Simulation summary

Formula	Space group	Method	Colour CIELAB (L*)	Colour CIELAB (a*)	Colour CIELAB (b*)	Colour CIELAB (C*)
Sc3RhAl3Ge2	P-62m	r2SCAN	75	1	-1	2
ScPtGaGe	C2/m	r2SCAN	78	0.00	1	1
MgCu	Pm-3m, No. 221	r2SCAN	93	-4	0.00	4
Zr2BC	Cmcm	r2SCAN	72	2	1	2
Ni5AlTe2	I4/mmm	r²SCAN+rVV10	82	0.00	3	3
La3Cu3Zn	Cmcm, No. 63	r2SCAN	85	-3	8	9
AgZnGa2	C2/c, No. 15	r2SCAN	91	0.00	1	1
CaWB4	P6/mmm, No. 191	r2SCAN	71	6	1	6